Computed values

- Co$_{2}$MnAl in P4/mmm, tetragonal: r²SCAN unit cell volume (4 atoms) 45.42 Å³, volume per atom 11.36 Å³
- Ba2PuN3 in Cmcm: r²SCAN unit cell volume (24 atoms) 499.7 Å³
- CdMgZn2S3Se in Cm: GGA-PBEsol conventional cell volume 354.3 Å³, number of atoms in the cell 16
- CdVO$_{3}$ in Pnma, orthorhombic: HSE cell volume V 270.1 Å³, number of atoms in the cell 20
- NaAl11O17 in P63/mmc: optB88-vdW unit-cell volume (Z = 2) 625.2 Å³, volume per atom 10.78 Å³
- Ti$_{3}$S in Cmcm, orthorhombic: r²SCAN unit-cell volume (Z = 4) 240.0 Å³
- TiZrPtSe$_{6}$ in P312, trigonal: rVV10 cell volume V 217.0 Å³, number of atoms in the cell 9
- UWB$_{4}$ in Cmmm, orthorhombic: r²SCAN (remark: doubtful) conventional cell volume 254.1 Å³, number of atoms in the cell 24, volume per atom 10.59 Å³
- Cu2TeSe in P4mm: r²SCAN cell volume 85.56 Å³, number of formula units Z 1
- LiSrP in P$\bar{6}$2m, hexagonal: GGA-PBE cell volume 202.5 Å³, number of formula units Z 3, volume per atom 22.50 Å³
- YScSi in P4/nmm, tetragonal: mBEEF unit cell volume 137.8 Å³, number of formula units Z 2
- Sr$_{2}$AuP in R3m, rhombohedral: optB88-vdW conventional cell volume (hexagonal axes, 12 atoms) 374.1 Å³